Computed values

Ti2V2O9 [C2/c, No. 15], gap: HSE06, wavelength: 248, period: 100, width: 30, height: 150 | r²SCAN with the gap of HSE06, with independent particles | n_film(248 nm): 2.85 | film extinction coefficient at 248 nm: 1.76